According to HISS, MgNb₂O₆ (#38) has a unit cell volume of 304.7 Å³, a number of atoms in the cell of 18 and a volume per atom of 16.93 Å³.
According to HSEsol, Mg₄LaY (#216) has a unit cell volume (Z = 4) of 639.7 Å³ and a volume per atom of 26.65 Å³.
According to r2SCAN+U+rVV10, CsCuInCl₆ (#5) has a unit cell volume (18 atoms) of 552.6 Å³.
According to r2SCAN+rVV10, Rh2O3(II)-type In₂O₃ has a unit cell volume (Z = 4) of 244.8 Å³.
At the SevenNet-0 (machine-learned potential) level, ScMo5 (C2/m) shows a unit cell volume (Z = 2) of 203.6 Å³.
According to r2SCAN meta-GGA, CdSn2Te2Se (C2) has a unit cell volume (Z = 4) of 705.7 Å³.
At the r2SCAN meta-GGA level, La₄Pb₃ (#148) (remark: doubtful) shows a unit cell volume (hexagonal axes, 42 atoms) of 1497 Å³ and a volume per atom of 35.65 Å³.
At the r2SCAN+rVV10 level, Ga₂GeSe (#122) shows a unit cell volume (16 atoms) of 375.2 Å³ and a volume per atom of 23.45 Å³.
According to HSE06 hybrid DFT, YCd₄O(BO₃)₃ (#8) has a unit cell volume of 429.5 Å³, a number of atoms in the cell of 36 and a volume per atom of 11.93 Å³.
According to r2SCAN meta-GGA, CuMn₂Te₃ (#44) has a unit cell volume (Z = 2) of 348.5 Å³.
At the r2SCAN meta-GGA level, Ag₃NbO₄ (#15) shows a unit cell volume of 887.7 Å³ and a number of atoms in the cell of 64.
According to DFT (PBEsol), Ca₃HfCrO₇ (#107) has a unit cell volume (24 atoms) of 300.5 Å³.
According to r2SCAN meta-GGA, TiNiRh₂ (#123) has a unit cell volume of 52.56 Å³ and a number of atoms in the cell of 4.
At the DFT (PBEsol) level, K₃InBr₄ (#139) shows a unit cell volume of 558.5 Å³, a number of formula units Z of 2 and a volume per atom of 34.91 Å³.
At the r2SCAN meta-GGA level, Sr₃CaAu₂O₄Cl₂ (#6) shows a unit cell volume (12 atoms) of 256.0 Å³.
At the r2SCAN+rVV10 level, Rb₃Mg₂PaSe₆ (#12) shows a unit cell volume (24 atoms) of 680.6 Å³.
According to PET-MAD-S 1.6 (machine-learned potential), IrCuIn₂ (#47) has a unit cell volume (Z = 1) of 66.40 Å³.
At the rev-vdW-DF2 level, Ti₂NbAl₃ (#65) shows a unit cell volume of 195.0 Å³ and a number of atoms in the cell of 12.
According to HISS, Ta₃PbC (#63) has a unit cell volume (Z = 4) of 333.7 Å³.
According to HSE06 hybrid DFT, EuP₂O₄I (#123) has a unit cell volume of 116.7 Å³ and a number of atoms in the cell of 8.
At the DFT (PBE) level, MoW₃Pt₆Au₆ (#107) shows a unit cell volume of 529.1 Å³ and a number of formula units Z of 2.
At the r2SCAN+rVV10 level, AcSb (#225) shows a unit cell volume (Z = 4) of 310.6 Å³.
According to DFT (PBE), Nb₂WHfO₈ (#12) has a unit cell volume of 289.9 Å³, a number of formula units Z of 2 and a volume per atom of 12.08 Å³.
According to PET-OMAD-S (machine-learned potential), KAu4Sn2 (I4/mcm) has a unit cell volume (28 atoms) of 641.6 Å³.